{"compound": "TiWIn6", "space_group": "C2/m", "method": "DFT (PBE)", "unit cell volume (16 atoms) [Å³]": 336.3}
{"compound": "Ca3Al8B12", "space_group": "P4/mmm", "method": "DFT (PBEsol)", "unit cell volume [Å³]": 306.4, "number of formula units Z": 1, "volume per atom [Å³]": 13.32}
{"compound": "Al2TaO5", "space_group": "P1", "method": "r2SCAN meta-GGA", "volume of the unit cell [Å³]": 460.3, "number of formula units Z": 6}
{"compound": "Ba6Ge2NF", "space_group": "P2_1/c", "method": "r²SCAN+rVV10", "conventional cell volume (Z = 2) [Å³]": 632.4}